Compound; Space group; System; Functional; Theoretical energy band gap [eV]
Co4CuSe8; F-43m; -; HSE; 0.00
MnPb3Te4; Pm-3m; -; HSE; 0.41
FeIn; P6/mmm; -; HSE; 0.00
ordered Cd0.5Mg0.5S; Pmn21; +1.2% strain applied along the [001] axis; r²SCANh; 3.04
Br6KNa2Sc; R3; -; HSE; 4.82
Cs2CuAuF8; Immm; -; HSE; 3.49
AgCoTa; Cmcm; -0.8% strain applied along the [010] axis; GGA-PBEsol; 0.00
Mg4SSe3; Pm-3m; at 9 GPa; LDA (VWN); 1.96
KFe(NO3)(PO4); P-1; -; HSE; 3.95
MnPu2Te6Tl3; C2/m; -; HSE; 0.00
AlSeTe3TlZn; P1; -; DD-RSH-CAM; 1.15
C4GeHf2Ti; P3m1; -; optB88-vdW; 0.86
NiPb3Sc5; P63/mcm; -; r²SCAN; 0.00
MgGeAs2 (magnesium germanium arsenide); Pna21; -; HSE; 1.59
AmCa2Na3O6; C2/m; -; r²SCAN; 1.39
CeIn3Te6Y2; C2/m; -; HSE; 0.33